Q: What does r²SCAN give for MgAu$_6$Ge$_2$ (C2/m)?
A: The plasma energy ħω_p is 5.67 eV, the root-mean-square Fermi velocity is 9.10 ×10⁵ m/s, the ρ$_0$ × λ is 14.6 ×10⁻¹⁶ Ω m², the ħω_p,min is 5.50 eV, the largest principal value of ω$_p$ is 5.95 eV and the ρλ along the most favorable axis is 13.2 ×10⁻¹⁶ Ω m².

Task: estimate the r²SCAN result for CaLaPt2Zn4 (Amm2).
Answer: plasma energy ħω_p 4.05 eV, root-mean-square Fermi velocity 4.93 ×10⁵ m/s, ρ$_0$ × λ 16.7 ×10⁻¹⁶ Ω m², ħω_p,min 2.47 eV, largest principal value of ω$_p$ 4.74 eV and ρλ along the most favorable axis 11.3 ×10⁻¹⁶ Ω m²

Task: estimate the r²SCAN result for Co$_3$GaAl$_2$ (P4/mmm).
Answer: plasma energy ħω_p 3.77 eV, root-mean-square Fermi velocity 5.58 ×10⁵ m/s, ρ$_0$ × λ 21.7 ×10⁻¹⁶ Ω m², ħω_p,min 3.39 eV, largest principal value of ω$_p$ 3.94 eV and ρλ along the most favorable axis 19.9 ×10⁻¹⁶ Ω m²

Task: estimate the r²SCAN result for Sc$_4$CoBi (C2/c).
Answer: plasma energy ħω_p 1.22 eV, root-mean-square Fermi velocity 1.72 ×10⁵ m/s, ρ$_0$ × λ 61.5 ×10⁻¹⁶ Ω m², ħω_p,min 0.68 eV, largest principal value of ω$_p$ 1.63 eV and ρλ along the most favorable axis 35.5 ×10⁻¹⁶ Ω m²